Calculated properties

r2SCAN gives MoFeRhPt (I-4m2) a unit cell volume (Z = 2) of 113.0 Å³. r2SCAN gives TiBeP2 (P3m1) a unit-cell volume of 61.72 Å³ and a number of formula units Z of 1. HISS gives Na2GeCl4 (Cmmm) a unit cell volume of 360.8 Å³ and a number of formula units Z of 2. vdW-DF-cx gives N (P63/mmc) a unit cell volume of 84.34 Å³, a number of atoms in the cell of 4 and a volume per atom of 21.08 Å³. r2SCAN predicts that Ba2LaCu5S6 (C2/m) has a volume of the unit cell of 584.6 Å³ and a number of atoms in the cell of 28. r2SCAN+rVV10 predicts that Zn3MnS4 (P3m1) has a unit cell volume of 158.4 Å³ and a number of atoms in the cell of 8. PET-OMat-S (machine-learned potential) predicts that Fe6Ni3SiGe2 (Imm2) has a cell volume V of 279.7 Å³ and a number of formula units Z of 2. PET-OMat-S (machine-learned potential) gives TiGe (Cmmm) a unit cell volume (4 atoms) of 64.72 Å³. HSE06 predicts that NiMn2TiO6 (R3) has a cell volume V (hexagonal axes) of 302.4 Å³ and a number of formula units Z of 3. SevenNet-l3i5 (machine-learned potential) gives HfZr2SiN2 (Amm2) a unit cell volume of 204.2 Å³, a number of formula units Z of 2 and a volume per atom of 17.02 Å³. HSEsol gives Lu2O2IF (Cmcm) a volume of the unit cell of 481.7 Å³ and a number of formula units Z of 4. r2SCAN+rVV10 gives K2SrCdSb2 (Pmc21) a volume of the unit cell of 397.6 Å³ and a number of formula units Z of 2.